DFT results

SrVI4 (P2/m) | LDA (remark: another spin order may be lower) | net magnetic moment: 3.0 μB/formula unit
hexagonal MoFeN2 (P6_3/mmc) | r2SCAN | total magnetization per formula unit: 0.00 μB
trigonal AgRuF6 (P-31c) | PBEsol (remark: other calculations of this phase find no net moment) | total magnetization: 3.00 μB per formula unit
orthorhombic PdNa2H3 (Cmmm) | HSE06 | magnetic moment per formula unit: 0.00 μB
cubic Rh2NpLi (Fm-3m) | r2SCAN | net magnetic moment: 3.58 μB per formula unit
Cs3Ga3As4O12 (P-43m) | r2SCAN+rVV10 | magnetic moment: 0.00 μB/formula unit
monoclinic MoCrCa2O6 (C2/m) | r2SCAN+U | net magnetic moment: 0.00 μB per formula unit
orthorhombic VO5P (Imm2) | r2SCAN | net magnetic moment: 0.00 μB per formula unit
monoclinic Nb2FeBa3O9 (C2/m) | PBE+U (remark: other calculations of this phase find no net moment) | total magnetic moment: 4.00 μB per formula unit
orthorhombic AlNb3Zr2GeSi2 (Pnma) | r2SCAN | net magnetic moment: 0.00 μB per formula unit
monoclinic FeGeTe3 (C2/m) | r2SCAN+rVV10 | total spin moment per formula unit: 0.00 μB
tetragonal CuRu (P4/nmm) | r2SCAN | total spin moment: 0.00 μB per formula unit